Within r2SCAN meta-GGA, RuNiSi2 in Cm is found to have a volume of the conventional unit cell of 95.83 Å³ and a number of formula units Z of 2. Within rigid-ion Morse (force field), ilmenite-type calcium stannate is found to have a cell volume V (hexagonal axes) of 401.2 Å³ and a number of atoms in the cell of 30.